Within r2SCAN meta-GGA, Rh₄Sn₃As [R3] is found to have a net spin moment of 0.00 Bohr magnetons per atom. Within r2SCAN meta-GGA, Hf₃ZrO₈ [P4̄2m] is found to have a net spin moment of 0.00 Bohr magnetons per atom. Within DFT (PBEsol), MnCo2Ga3 [P4/mmm] (-3.6% biaxial strain in the (110) plane) is found to have a net spin moment of 0.36 Bohr magnetons per atom. Within DFT (PBEsol), Y₂BiO₂ [I4/mmm] is found to have a net spin moment of 0.00 Bohr magnetons per atom. Y4ZnTe3 [Cmmm] was studied in r2SCAN+rVV10, where its net spin moment equals 0.00 Bohr magnetons per atom. Rb3RhO4 [I4/mmm] (-3% uniaxial strain along [100]) was studied in revTPSS, where its net spin moment equals 0.25 Bohr magnetons per atom. Within r2SCAN+rVV10, Rb₆MnTe₄ [P6₃mc] is found to have a net spin moment of 0.00 Bohr magnetons per atom. tungsten trioxide (WO₃) [R3] was studied in r2SCAN+U, where its net spin moment equals 0.00 Bohr magnetons per atom.